Computed values

HSE06 predicts that SrMg2NiF8 in Cmmm has a calculated band gap of 6.50 eV.